Simulation summary

| formula | symmetry | case | functional | remark | result |
|---|---|---|---|---|---|
| BaCuAlSi₂ | #119 | - | r²SCAN | - | distance between nearest silicon atoms 2.52 Å; nearest-neighbour Al–Si distance 2.56 Å; nearest-neighbour Cu–Si distance 2.56 Å; nearest-neighbour Ba–Si distance 3.35 Å |
| Mn₄Pd₈MgGaBi₂ | #12 | - | r²SCAN | - | minimum optical phonon frequency ω_min at the Γ point (imaginary modes negative) 43.94 cm-1 |
| ScVO₄ | #63 | vanadium vacancy defect | HSE | further charges may be stable | double acceptor level (-1/-2) above Ev 2.85 eV; double acceptor level (-1/-2) below Ec 1.78 eV |
| MgNi3C | Pm-3m | - | r2SCAN+rVV10 | - | spin moment per Ni atom 0.16 μ_B |
| Sr₂Zn₇Al | #115 | - | r²SCAN | - | computed band gap 0.00 eV |
| monoclinic ZrO2 | P21/c | Mg on Zr's site next to Sr on Zr's site | HSE | the host may rearrange around Mg_Zr–Sr_Zr(0); the host may rearrange around Mg_Zr–Sr_Zr(-2) | transition level (0/-2) above Ev 1.13 eV; transition level (0/-2) below Ec 4.08 eV |
| CuAu-I ordered InGaAs2 | P-4m2 | Si on In's site next to Si on In's site, an ordered alloy | HSE | - | complex binding energy for Fermi energy at the valence band edge (positive = bound) -0.30 eV; complex binding energy for Fermi energy at mid-gap (positive = bound) -0.30 eV; complex binding energy for Fermi energy at the conduction band edge (positive = bound) -0.30 eV; complex binding energy for neutral defects (positive = bound) -0.30 eV |
| Ca2Pt2Ga | C2/c | - | r²SCAN | - | total e–ph coupling constant 0.31; proportion of the total e-ph coupling strength λ carried by the three lowest-lying branches 14 %; SC transition temperature (Tc) 0.00 K; anisotropic superconducting transition temperature 0.00 K; phonon-enhanced Sommerfeld coefficient 5.3 mJ/(K² mol of formula units); density of states at the Fermi level for both spins 0.35 per eV per atom |
| Sr₆P₂ON | #12 | - | r2SCAN+rVV10 | - | zz component of the P electric-field-gradient tensor in its principal axis system -0.84 ×10²¹ V/m²; P quadrupolar asymmetry parameter ηQ 0.45; zz component of the O electric-field-gradient tensor in its principal axis system 0.39 ×10²¹ V/m²; O quadrupolar asymmetry parameter ηQ 0.85; O quadrupolar coupling constant CQ (absolute value) 0.241 MHz; O NQR frequency ν_NQR (highest line) 0.065 MHz |
| C₅H₆N₂O₅ | #2 | - | HSE | - | computed band gap 3.53 eV |
| CsSrBi | Pnma | - | HSE06 with spin-orbit coupling | - | computed band gap 1.16 eV |
| Sc3ZrS4 | P2/c | - | r²SCAN | - | volume-normalised absorption cross-section of a small spherical particle in water over 400–700 nm 61 μm²/μm³; volume-normalised absorption cross-section of a small spherical particle in water over 700–1350 nm 3.1 μm²/μm³ |
| Y₅Ta₂O₁₂ | #12 | - | HSE | - | volume 13.3 Å^3/atom |
| CsHgBi | #194 | - | r2SCAN+rVV10 | - | magnetic moment 0.00 μB/atom |
| Rb₂Pa(PO₄)₂ | #147 | - | r²SCAN | - | E_f -2.82 eV/atom |
| CdZnTeSe | #9 | - | r2SCAN with spin–orbit coupling | - | S (undoped, 600 K) -714 μV K⁻¹; S (undoped, 900 K) -476 μV K⁻¹ |
| K₂TbNpO₆ | #225 | - | r²SCAN | 4f levels left out | computed minimum vertical gap between the valence and conduction bands 1.42 eV; computed band-gap energy (incl. SOC) 1.06 eV; computed Eg^dir (with SOC) 1.06 eV |
| Mg₅HgSe₄Te₂ | #156 | - | DFT-LDA | - | harmonic mean of the directional hole effective masses 0.328 m₀ |
| NaTlMnBr6 | P312 | - | r2SCAN+U+rVV10 | - | Curie-Weiss temperature θCW -68 K |
| Zr₃Ni₆Ga₂ | #229 | - | r²SCAN | - | density of electronic states at εF 0.85 per eV per atom |
| YCoGe₂ | #63 | - | r²SCAN | - | root-mean-square displacement of yttrium atoms along a at 298 K 0.084 Å; b-axis RMS displacement of Y at 298 K 0.082 Å; u_rms,∥c(Y, 298 K) 0.084 Å; root-mean-square displacement of cobalt atoms along a at 298 K 0.085 Å; b-axis RMS displacement of Co at 298 K 0.076 Å; u_rms,∥c(Co, 298 K) 0.081 Å |
| HfI4 | C2/c | Zr on Hf's site | HSE | further charges may be stable | acceptor level (0/-1) above Ev 2.68 eV; acceptor level (0/-1) below Ec 0.19 eV |
| Ir(111) on HfO2(100) (polar orthorhombic hafnia structure) | - | - | r2SCAN+rVV10 with HSE06 band edges | - | ΦBn 2.80 eV |
| Na₂AgF₄ | #14 | - | GW (G₀W₀@r2SCAN) | - | computed minimum vertical gap between the valence and conduction bands 4.63 eV; quasiparticle weight at the valence band maximum 0.77; CBM quasiparticle weight Z 0.77 |
| Sr6Bi2AsI3 | C2/m | - | r2SCAN+rVV10 | - | 6s orbital population per Bi atom (occupied states) 1.8; VBM-referenced center of mass of the occupied Bi 6s partial DOS -9.29 eV; 6p orbital population per Bi atom (occupied states) 5.0; VBM-referenced center of mass of the occupied Bi 6p partial DOS -0.62 eV; 4s orbital population per As atom (occupied states) 1.8; VBM-referenced center of mass of the occupied As 4s partial DOS -9.08 eV |
| cubic CsK₂Sb | - | K vacancy defect, defect formation energy minimized over growth conditions | r2SCAN+rVV10 with HSE06 band edges | further charges may be stable | energy of defect formation with the Fermi level at the gap centre -0.17 eV |
| ErH₃ | #165 | (101̄1) facet, 2 H termination above H and Er | r²SCAN | - | scalar surface stress ½ Tr f (positive if tensile) 0.8 N/m |
| CaFeNiAs₂ | - | (100) slab, around 8 angstroms thick, outermost arsenic swapped out for antimony | GGA-PBEsol | - | work function 4.05 eV |
| amorphous HfO₂–Al₂O₃ (71 mol% HfO₂, 29 mol% Al₂O₃) | - | - | r2SCAN+rVV10 | a learned potential made the glass | ε∞ 3.82; static relative permittivity 15.5 |
| Ni₅RhGe₂ | #55 | - | r²SCAN | - | N_3d(EF) of Ni in states/(eV·Ni atom) 0.72; N_4d(EF) of Rh in states/(eV·Rh atom) 0.50; N_4s(EF) of Ge in states/(eV·Ge atom) 0.003; N_4p(EF) of Ge in states/(eV·Ge atom) 0.064 |
| RbTlO₂ | #166 | - | LAK | doubtful | harmonic mean of the directional hole effective masses 1.292 m₀ |
| RbAgYCl₅ | #15 | - | r2SCAN+rVV10 | - | E_f -2.09 eV/atom |